DFT results

[HSE06] Y₂SiSe (I4₁/amd), (1 1 0)-oriented surface, 8.1 Å thick film (remark: doubtful: it includes the strain energy of another functional's geometry): surface energy = 1.33 J/m2
[r2SCAN] ordered Mg₀.₅Zn₀.₅Se (Pna2₁), (1 1 0)-oriented surface, 10.7 Å thick film: surface energy = 0.62 J/m2
[PBEsol] KScSe₂ (P-3m1), (11-20)-oriented surface, 13.7 Å thick film: surface energy = 0.54 J/m2
[r2SCAN+rVV10] Zr3TlS (Cmcm), (001) surface: surface energy = 1.69 J/m2
[r2SCAN+U] orthorhombic LaFeO3 (Pnma), (121) surface (remark: perhaps lowered by a distortion): surface energy = 1.15 J/m2
[r2SCAN] Fe3RhGe4 (R3), (01-12) surface: surface energy = 1.03 J/m2
[r2SCAN] Ti2ON2 (C2/m), (001) surface: surface energy = 0.91 J/m2
[PBEsol] Bi2SbTe (R-3m), (10-10) surface, 5.3 Å film: surface energy = 0.30 J/m2
[PBEsol] MnBiO4 (I41/amd), (110) surface, 7.7 Å film: surface energy = 0.47 J/m2
[r2SCAN+rVV10] ordered SnSe₁.₅S₀.₅ (P-1), (-1 1 1)-oriented surface, outermost layer Se, subsurface S: surface energy = 0.35 J/m2
[r2SCAN+rVV10] Ga4GeAs2Te (I-42m), (101) surface: surface energy = 0.87 J/m2
[r2SCAN+rVV10] CsPbBr3 (Pnma), (110) surface (remark: perhaps lowered by a distortion): surface energy = 0.26 J/m2